DFT results

- Ca₂Cu₃ZnSn₄ (P4̄m2, no. 115): DFT-r2SCAN states at the Fermi level 0.32 per eV per atom
- WCrSi₂ (P4mm, no. 99): DFT-r2SCAN bulk modulus 242 GPa